First-principles data

* TiNiB4 [No. 65]: PBEsol bulk modulus 253 GPa
* VNi8As2 [No. 71]: PBEsol bulk modulus 201 GPa
* Ta2N3F [P-1]: r²SCAN bulk modulus 216 GPa
* YAlSe3 [No. 36]: r²SCAN+rVV10 bulk modulus 31 GPa